Simulation summary

crystal & symmetry & functional & electron DOS mass mde [m_e] & effective conduction band density of states (300 K) [cm^-3] & energy of the next conduction band above the lowest one [eV] \\
\hline
K3Er2TmO6 & C2/m & r2SCAN & 1.5 & 4.5e+19 & 0.78 \\